{"compound": "full-Heusler Co₂ZrGa", "method": "r2SCAN", "elastic constant (C11) [GPa]": 253, "elastic constant (C12) [GPa]": 103, "elastic constant (C44) [GPa]": 100}
{"compound": "M-yttrium tantalate", "system": "Taᵢ", "method": "r2SCAN with HSE06 band edges", "remark": "further charges may be stable", "transition level above valence band (+5/+3) [eV]": 3.06, "transition level below conduction band (+5/+3) [eV]": 2.65}
{"compound": "Mg₂ZnIn", "space_group": "Pmmm, orthorhombic", "method": "r2SCAN", "interband ε2 (0.5 eV)": 56, "interband ε2 (0.75 eV)": 21, "interband ε2 (1 eV)": 14, "interband ε2 (1.25 eV)": 26, "interband ε2 (1.5 eV)": 18, "interband ε2 (2 eV)": 25}
{"compound": "Tl₃ErBr₆", "space_group": "C2, monoclinic", "method": "r2SCAN+rVV10", "remark": "4f levels left out", "energy above hull [meV/atom]": 39, "density [g/cm³]": 5.59, "formation energy with spin-orbit coupling [eV/atom]": -1.347}
{"compound": "Zr₂AlGe₃", "space_group": "Amm2, orthorhombic", "method": "r2SCAN", "bulk modulus [GPa]": 116}
{"compound": "Cs₂Rb₂PtO₄", "space_group": "C2/m, monoclinic", "method": "r2SCAN", "hole mass (along a) [m_e]": 5.0, "hole mass (along b) [m_e]": 9.1}
{"compound": "MgXe₂", "space_group": "P4/nmm, tetragonal", "method": "r2SCAN+rVV10", "plasma frequency [eV]": 2.05, "rms Fermi velocity [×10⁵ m/s]": 6.45, "resistivity times mean free path [×10⁻¹⁶ Ω m²]": 82.2, "lowest plasma frequency [eV]": 0.02, "highest plasma frequency [eV]": 2.51, "resistivity times mean free path along best axis [×10⁻¹⁶ Ω m²]": 54.8}
{"compound": "Cs5SiP3", "space_group": "Pnma", "method": "r2SCAN+rVV10 and r2SCAN", "strongest infrared line [cm-1]": 494, "strongest infrared line's intensity [km/mol]": 859, "total infrared intensity [km/mol]": 2802, "highest polar longitudinal frequency [cm-1]": 527}
{"compound": "Mo₀.₅Ir₀.₅O₂", "space_group": "P4₂/mnm, tetragonal", "system": "random substitutional alloy", "method": "r2SCAN+U", "energy of formation [eV/atom]": -1.54}
{"compound": "Cs₃AcSb₂O₈", "space_group": "P3̄m1, trigonal", "method": "HSE06", "calculated least direct gap [eV]": 4.57, "calculated band gap with spin-orbit coupling [eV]": 4.52, "calculated least direct gap with spin-orbit coupling [eV]": 4.52}
{"compound": "Mo₂Rh₅Pt₂", "space_group": "C2/m, monoclinic", "method": "r2SCAN", "mean interband ε2 from 800 to 2500 nm": 100}
{"compound": "MgGaInSe₂Te₂", "space_group": "C2, monoclinic", "method": "PBEsol", "transverse speed of sound in a polycrystal [km/s]": 1.767, "elastic Debye temperature [K]": 189.7}
{"compound": "CsLiReCl₆", "space_group": "P312, trigonal", "method": "r2SCAN+rVV10", "mean Bader charge (Cs) [e]": 0.90, "mean Bader charge (Li) [e]": 0.91, "mean Bader charge (Re) [e]": 1.85, "mean Bader charge (Cl) [e]": -0.61}
{"compound": "Cd₃Hg₂Te₅", "space_group": "R3m, rhombohedral", "method": "Stillinger-Weber (force field)", "remark": "without LO-TO splitting", "top optical phonon [cm-1]": 202}
{"compound": "Y₂Rh₃Al₅", "space_group": "Cmc2₁, orthorhombic", "method": "r2SCAN", "resistivity times mean free path along worst axis [×10⁻¹⁶ Ω m²]": 48.6}
{"compound": "CaCoTeO₆", "space_group": "C2, monoclinic", "method": "r2SCAN+U", "vibrational free energy (50 K) [meV/atom]": 76, "vibrational free energy (100 K) [meV/atom]": 74, "vibrational free energy (200 K) [meV/atom]": 67, "vibrational free energy (298 K) [meV/atom]": 54, "vibrational free energy (600 K) [meV/atom]": -22, "vibrational free energy (1000 K) [meV/atom]": -177}
{"compound": "Ba₃LaTe₄", "space_group": "Cmmm, orthorhombic", "method": "r2SCAN+rVV10", "states at the Fermi level [per eV per atom]": 0.32}
{"compound": "Rb2CaI2Br2", "space_group": "I4/mmm", "method": "r2SCAN+rVV10", "mean Bader charge (Rb) [e]": 0.86, "mean Bader charge (Ca) [e]": 1.53, "mean Bader charge (I) [e]": -0.81, "mean Bader charge (Br) [e]": -0.82}
{"compound": "Ca₄N₂S", "space_group": "Cmcm, orthorhombic", "system": "electron transport", "method": "r2SCAN + SOC", "highest power factor over relaxation time (300 K) [×10¹⁰ W/(m K² s)]": 2.7, "highest power factor over relaxation time (600 K) [×10¹⁰ W/(m K² s)]": 8.5, "highest power factor over relaxation time (900 K) [×10¹⁰ W/(m K² s)]": 15}
{"compound": "Cs4SSe", "space_group": "R-3m", "method": "PBEsol", "volume [Å³/atom]": 45.3}
{"compound": "AgCoS₂", "space_group": "R3̄m, rhombohedral", "system": "electron transport", "method": "r2SCAN + SOC", "remark": "The undoped crystal's own electrons and holes change the coefficient by 10 μV/K or more up to 10¹⁸ per cm³ at 600 K and up to 10¹⁹ at 900 K, and the second set's often at heavier doping and lower temperature too. Those values hang on the gap, and on giving electrons and holes the same relaxation time. r2SCAN usually makes a gap too narrow. HSE06 gives these bands a gap of 1.23 eV", "Seebeck coefficient at 600 K (doping 1e+18 per cm³) [μV/K]": -526, "Seebeck coefficient at 600 K (doping 1e+19 per cm³) [μV/K]": -450, "Seebeck coefficient at 600 K (doping 1e+20 per cm³) [μV/K]": -260, "Seebeck coefficient at 600 K (doping 1e+21 per cm³) [μV/K]": -112}
{"compound": "Bi3SbO2S4", "space_group": "Cm", "system": "at 3 GPa", "method": "r2SCAN", "mean electron mass [m_e]": 0.28}
{"compound": "Ni₂CuAl", "space_group": "I4/mmm, tetragonal", "method": "mBEEF", "density of states within about 0.2 eV of the Fermi level [states/eV per atom]": 0.314, "mean Fermi velocity [10⁵ m/s]": 6.958}
{"compound": "NP-LaPtSn", "method": "r2SCAN", "percent change of axes for 1 percent of volume (a)": 0.45, "percent change of axes for 1 percent of volume (b)": 0.32, "percent change of axes for 1 percent of volume (c)": 0.24}
{"compound": "Ca₂TeI₂", "space_group": "R3̄m, rhombohedral", "method": "r2SCAN+rVV10", "energy of formation [eV/atom]": -1.88}
{"compound": "Cs₃Gd₂Br₉", "space_group": "R3̄c, rhombohedral", "method": "r2SCAN+rVV10", "band centre from the valence band top (filled shells, Br 4p) [eV]": -1.14}
{"compound": "Au₃SnSb", "space_group": "P2₁/m, monoclinic", "method": "r2SCAN+rVV10", "nearest neighbours (Au–Sb) [Å]": 2.65, "nearest neighbours (Au–Sn) [Å]": 2.76}
{"compound": "CaNiSbO(PO4)2", "space_group": "Pnma", "method": "r2SCAN+U", "mean electron mass [m_e]": 1.90}
{"compound": "CrTiF₈", "space_group": "P1̄, triclinic", "method": "r2SCAN+U+rVV10", "energy of formation [eV/atom]": -3.08}
{"compound": "CaAgIn", "space_group": "Pnma", "method": "r2SCAN", "nearest neighbours (Ag–In) [Å]": 2.83, "nearest neighbours (Ca–Ag) [Å]": 3.21}
{"compound": "GaAl₅P₆", "space_group": "P4̄m2, tetragonal", "system": "at 2 GPa", "method": "M08-SO", "calculated smallest direct gap [eV]": 4.119}
{"compound": "Y₂CoIn₈", "space_group": "P4/mmm, tetragonal", "method": "r2SCAN", "rms displacement along one axis at 0 K (Y) [Å]": 0.040, "rms displacement along one axis at 0 K (Co) [Å]": 0.044, "rms displacement along one axis at 0 K (In) [Å]": 0.041}